Simulation summary

Cu₂HgSiSe₂S₂ (space group C2) by r2SCAN + spin-orbit coupling -> valence-band spin splitting 7 meV, valence-band linear Rashba/Dresselhaus spin-splitting coefficient 0.10 eV Å, spin-splitting energy ΔE (CB) 0.00 meV, k-linear conduction-band spin-splitting coefficient 0.17 eV Å
Tl₂PbZnF₆ (space group R-3) by r2SCAN + spin-orbit coupling -> valence-band spin splitting 0.00 meV, valence-band linear Rashba/Dresselhaus spin-splitting coefficient 0.00 eV Å, spin-splitting energy ΔE (CB) 0.00 meV, k-linear conduction-band spin-splitting coefficient 0.00 eV Å
C₈H₆Cl₃NO (space group Pc) by r2SCAN + spin-orbit coupling -> valence-band spin splitting 0.00 meV, spin-splitting energy ΔE (CB) 0.00 meV
Na₂(OH)Cl (space group P2₁/m) by r2SCAN + spin-orbit coupling -> valence-band spin splitting 0.00 meV, valence-band linear Rashba/Dresselhaus spin-splitting coefficient 0.00 eV Å, spin-splitting energy ΔE (CB) 0.00 meV, k-linear conduction-band spin-splitting coefficient 0.00 eV Å